Calculated properties

Q: What does hybrid DFT (HSE06) give for amorphous Si71Al29 oxide (remark: a learned potential made the glass)?
A: The calculated energy gap including band tails is 5.945 eV.

Task: estimate the hybrid DFT (HSE06) result for amorphous Si76Al17Mg7 oxide (remark: a learned potential made the glass).
Answer: calculated energy gap including band tails 5.728 eV